Within r2SCAN meta-GGA, Zr3C2 (space group P-3m1) is found to have an energy above hull of 39 meV/atom, a cohesive energy of 7.31 eV/atom, a states at Fermi level of 0.38 per eV per atom, an unenhanced Sommerfeld coefficient of 4.45 mJ/(mol K²) and a density of 6.28 g/cm³.
Within r2SCAN meta-GGA, Sc5Si2As (space group I4/mcm) is found to have an energy above hull of 67 meV/atom, a cohesive energy of 4.93 eV/atom, a states at Fermi level of 0.76 per eV per atom, an unenhanced Sommerfeld coefficient of 14.40 mJ/(mol K²) and a density of 3.78 g/cm³.
Within r²SCAN+rVV10, hexagonal SrCuBi (space group P6$_{3}$/mmc) is found to have an isochoric heat capacity (50 K) of 39.9 J/(mol K), an isochoric heat capacity (100 K) of 61.8 J/(mol K), an isochoric heat capacity (200 K) of 71.1 J/(mol K), an isochoric heat capacity (298 K) of 73.2 J/(mol K), an isochoric heat capacity (600 K) of 74.4 J/(mol K) and an isochoric heat capacity (1000 K) of 74.7 J/(mol K).
Within r2SCAN meta-GGA, Sr2Pd4AuAs3 (space group P-4m2) is found to have an energy above hull of 68 meV/atom, a cohesive energy of 3.95 eV/atom, a states at Fermi level of 0.43 per eV per atom, an unenhanced Sommerfeld coefficient of 10.2 mJ/(mol K²), a density of 8.37 g/cm³ and a formation energy with spin-orbit coupling of -0.748 eV/atom.
MgInBi2 (space group P4/mmm) was studied in r²SCAN+rVV10, where its energy above hull equals 123 meV/atom, its cohesive energy equals 2.41 eV/atom, its states at Fermi level equals 0.46 per eV per atom, its unenhanced Sommerfeld coefficient equals 4.32 mJ/(mol K²), its density equals 8.31 g/cm³ and its formation energy with spin-orbit coupling equals -0.013 eV/atom.
CaBe2Ge2-type UCo$_{2}$P$_{2}$ was studied in r2SCAN meta-GGA, where its isochoric heat capacity (50 K) equals 22.0 J/(mol K), its isochoric heat capacity (100 K) equals 58.0 J/(mol K), its isochoric heat capacity (200 K) equals 97.0 J/(mol K), its isochoric heat capacity (298 K) equals 110.5 J/(mol K), its isochoric heat capacity (600 K) equals 121.0 J/(mol K) and its isochoric heat capacity (1000 K) equals 123.5 J/(mol K).
orthorhombic PdB (space group Pnma) was studied in PBEsol+DMFT, where its electronic heat capacity coefficient γ equals 1.674 mJ/(mol K²).
Within r²SCAN, harmonic, CaCoC (space group P42/mmc) is found to have a ratio of the lowest phonon gap's upper edge to its lower (1 if there is no gap) by r2SCAN of 1.03, a zero-point energy by r2SCAN of 57.9 meV per atom, a vibrational entropy at 298 K by r2SCAN of 69.6 J/(mol K) and a harmonic heat capacity per volume at 298 K by r2SCAN of 2.054 MJ/(m³·K).
cubic TiFeAl$_{2}$ (space group F-43m) was studied in r2SCAN meta-GGA, where its isochoric heat capacity (50 K) equals 12.0 J/(mol K), its isochoric heat capacity (100 K) equals 40.8 J/(mol K), its isochoric heat capacity (200 K) equals 74.8 J/(mol K), its isochoric heat capacity (298 K) equals 86.8 J/(mol K), its isochoric heat capacity (600 K) equals 96.4 J/(mol K) and its isochoric heat capacity (1000 K) equals 98.4 J/(mol K).
ordered Hf$_{0.5}$Zr$_{0.5}$O$_{2}$ (space group I4$_{1}$md) was studied in r2SCAN meta-GGA, where its isochoric heat capacity (50 K) equals 8.4 J/(mol K), its isochoric heat capacity (100 K) equals 23.4 J/(mol K), its isochoric heat capacity (200 K) equals 45.9 J/(mol K), its isochoric heat capacity (298 K) equals 57.9 J/(mol K), its isochoric heat capacity (600 K) equals 69.6 J/(mol K) and its isochoric heat capacity (1000 K) equals 72.9 J/(mol K).
Within r2SCAN meta-GGA, tetragonal WNi$_{12}$Sn$_{3}$ (space group P4/mmm) is found to have an energy above hull of 24 meV/atom, a cohesive energy of 4.70 eV/atom, a states at Fermi level of 0.66 per eV per atom, an unenhanced Sommerfeld coefficient of 25.0 mJ/(mol K²), a density of 10.48 g/cm³ and a formation energy with spin-orbit coupling of -0.095 eV/atom.
Within PBEsol+DMFT, orthorhombic ordered Hf$_{1.5}$Ti$_{0.5}$Au$_{3}$ (space group Amm2) is found to have an electronic heat capacity coefficient γ of 16.040 mJ/(mol K²).